With r2SCAN, against HSE06's band edges, we obtain for interstitial Au in ZnBeO2 [I-42d] a depth ΔE of the deepest defect level from the closer of E<sub>c</sub> and E<sub>v</sub> of 1.16 eV.